Simulation summary

## t-ZrO2(100)/hexagonal GaN(11-20) heterojunction
r2SCAN+rVV10 with HSE06 band edges results
VBM of ZrO2 relative to GaN: -1.99 eV
CBM of ZrO2 relative to GaN: 0.50 eV
measured: the interface of GaN with ZrO2: valence band offset = 1 eV (GaN's edge is the higher, film, ZrO2 by atomic layer deposition, XPS), conduction band offset = 1.2 eV (ZrO2's edge is the higher, film, ZrO2 by atomic layer deposition, XPS)

## tetragonal AlGaAs2(100) [zincblende (110)]/rhombohedral InSe(0001) heterojunction
r2SCAN+rVV10 with HSE06 band edges results
VBM of AlGaAs2 relative to InSe: 0.217 eV
CBM of AlGaAs2 relative to InSe: 0.843 eV

## F-43m BAs(110) on F-43m AlP(110)
r2SCAN+rVV10 with HSE06 band edges results
VBM of BAs relative to AlP: 1.11 eV
CBM of BAs relative to AlP: 0.60 eV

## P63/mmc MoS2(0001) on Immm K2PtS2(011)
r2SCAN+rVV10 with HSE06 band edges results
VBM of MoS2 relative to K2PtS2: -0.447 eV
CBM of MoS2 relative to K2PtS2: -1.41 eV